Formula & Space group & Theory & Remark & Result & measured \\
\hline
Ca2AgWO6 & P1 & r²SCAN & - & distance to the convex hull 101 meV/atom; atomization energy per atom 5.54 eV/atom; density 5.90 g/cm^3; E$_{form}$ (SOC) -2.328 eV/atom & - \\
Cs3TlCa2Cl9 & P-3m1 & r2SCAN+rVV10 & - & distance to the convex hull 53 meV/atom; atomization energy per atom 3.68 eV/atom; density 3.49 g/cm^3; E$_{form}$ (SOC) -2.277 eV/atom & - \\
C$_{15}$H$_{12}$N$_{2}$OS & #2 & r2SCAN+rVV10 & - & distance to the convex hull 209 meV/atom; atomization energy per atom 5.18 eV/atom; density 1.50 g/cm^3 & - \\
CaEuK$_{2}$Sb$_{2}$ & #115 & r2SCAN+rVV10 & - & distance to the convex hull 36 meV/atom; atomization energy per atom 2.94 eV/atom; density 3.58 g/cm^3; E$_{form}$ (SOC) -0.932 eV/atom & - \\
Ce$_{3}$Rb$_{4}$SbSe$_{8}$ & #166 & r2SCAN+rVV10 & - & distance to the convex hull 14 meV/atom; atomization energy per atom 4.25 eV/atom; density 4.87 g/cm^3; E$_{form}$ (SOC) -1.700 eV/atom & - \\
H$_{8}$LuN$_{4}$Rb & #15 & r²SCAN & - & distance to the convex hull 0.0 meV/atom; atomization energy per atom 3.69 eV/atom; density 3.41 g/cm^3 & - \\
Mn3(SeO3)3·H2O & P-1 & r2SCAN+U & - & distance to the convex hull 0.0 meV/atom; density 3.66 g/cm^3 & - \\
CsHgSe$_{3}$Y & #63 & r2SCAN+rVV10 & - & distance to the convex hull 0.0 meV/atom; atomization energy per atom 3.79 eV/atom; density 5.91 g/cm^3; E$_{form}$ (SOC) -1.473 eV/atom & density = 5.954 g/cm³ (orthorhombic, calculated from X-ray cell) \\
Br$_{6}$K$_{2}$MgSr & #14 & r2SCAN+rVV10 & - & distance to the convex hull 29 meV/atom; atomization energy per atom 3.47 eV/atom; density 3.50 g/cm^3 & - \\
InNi$_{2}$Pt & #119 & r²SCAN & - & distance to the convex hull 110 meV/atom; atomization energy per atom 4.55 eV/atom; density 12.65 g/cm^3; E$_{form}$ (SOC) -0.194 eV/atom & - \\
Cl$_{4}$Ti & #14 & r2SCAN+rVV10 & - & distance to the convex hull 12 meV/atom; atomization energy per atom 3.92 eV/atom; density 2.20 g/cm^3 & density = 2.06 g/cm³ (solid state) \\
Dy$_{2}$Mo$_{2}$O$_{7}$ & #88 & r2SCAN+U & 4f levels left out & distance to the convex hull 0.0 meV/atom; density 7.68 g/cm^3; M$_{tot}$ (excl. 4f) 4 μB per formula unit & - \\
Br$_{6}$Hg$_{2}$NaRb & #148 & r2SCAN+rVV10 & - & distance to the convex hull 47 meV/atom; atomization energy per atom 2.29 eV/atom; density 4.60 g/cm^3; E$_{form}$ (SOC) -1.047 eV/atom & - \\
CrRb$_{2}$S$_{4}$V & #15 & r2SCAN+rVV10 & - & distance to the convex hull 104 meV/atom; atomization energy per atom 4.04 eV/atom; density 3.10 g/cm^3 & - \\
Pu$_{2}$Rb$_{3}$S$_{6}$U & #12 & r2SCAN+rVV10 & - & distance to the convex hull 0.0 meV/atom; atomization energy per atom 4.76 eV/atom; density 5.72 g/cm^3 & - \\
F$_{6}$KTl$_{3}$ & #87 & r²SCAN & - & distance to the convex hull 17 meV/atom; atomization energy per atom 3.44 eV/atom; density 6.65 g/cm^3; E$_{form}$ (SOC) -2.148 eV/atom & - \\